Fm-3m barium selenide (100) deposited on P-3m1 praseodymium(III) oxide (0001)
functional: r²SCAN+rVV10
work of separation W_sep: 0.706 J m⁻²
shortest interfacial contact distance: 2.63 Å
interface dipole potential: -0.597 eV

F-43m beryllium selenide (100) deposited on R-3c alumina (11-23), fit 2
functional: r²SCAN+rVV10
work of separation W_sep: 1.84 J m⁻²
shortest interfacial contact distance: 1.53 Å
interface dipole potential: 1.93 eV

Ga(010) on Ta-ended TaN(0001) (ε-TaN structure)
functional: r²SCAN+rVV10
work of separation W_sep: 4.31 J m⁻²
work of adhesion (limited to the metal's work of cohesion): 2.64 J m⁻²
Young's contact angle: 0 degrees
equilibrium interfacial distance d0: 1.85 Å

I4122 cadmium diarsenide (110) deposited on R-3m RbDyO2 (0001)
functional: r²SCAN+rVV10
work of separation W_sep: 0.932 J m⁻²
shortest interfacial contact distance: 2.21 Å
interface dipole potential: 4.20 eV

Pm-3n V3Si(110) on P63mc CdS(11-20)
functional: r²SCAN+rVV10
remark: this method failed a lab check: work of separation
work of separation W_sep: 2.58 J m⁻²

Pm-3m VTc(110) on Pm-3m LaAlO3(110)
functional: r²SCAN+rVV10
remark: this method failed a lab check: work of separation
work of separation W_sep: 2.17 J m⁻²

Fm-3m calcium oxide (100) deposited on I4/mmm Ba2ZrS4 (001)
functional: r²SCAN+rVV10
work of separation W_sep: 0.49 J m⁻²
shortest interfacial contact distance: 2.92 Å
interface dipole potential: -0.64 eV

Im-3m V(100) on Pnnm RuSb2(101)
functional: r²SCAN+rVV10
remark: this method failed a lab check: work of separation
work of separation W_sep: 3.74 J m⁻²

Im-3m vanadium (100) deposited on P63/mmc MgMoN2 (10-10), fit 4
functional: r²SCAN+rVV10
remark: this method failed a lab check: work of separation
work of separation W_sep: 3.05 J m⁻²

P4/mbm V3B2 (100) deposited on C2/c lutetium niobate (110)
functional: r²SCAN+rVV10
remark: this method failed a lab check: work of separation
work of separation W_sep: 1.93 J m⁻²

Fm-3m lanthanum antimonide (100) deposited on P63/mmc chromium aluminum carbide (0001)
functional: r²SCAN+rVV10
work of separation W_sep: 2.53 J m⁻²
shortest interfacial contact distance: 2.61 Å
contact potential difference (CPD): -0.906 eV

P63/mmc cobalt (0001) deposited on P63mc gallium nitride (0001)A
functional: r²SCAN+rVV10
remark: this method failed a lab check: work of separation
work of separation W_sep: 3.18 J m⁻²